Simulation summary

We ran r2SCAN on YMgRh (Pnma) and found that its rhodium electric field gradient (V$_{zz}$) is -5.57 ×10²¹ V/m² and its asymmetry parameter of the electric field gradient at Rh is 0.34.